DFT results

SrZr2NbN5 (C2/m) / DFT-r2SCAN / unit-cell volume: 482.8 Å³ / number of atoms in the cell: 36 / volume per atom: 13.41 Å³
Cu2HgSiSe3S (Cm) / DFT-r2SCAN / conventional cell volume: 346.4 Å³ / number of formula units Z: 2 / volume per atom: 21.65 Å³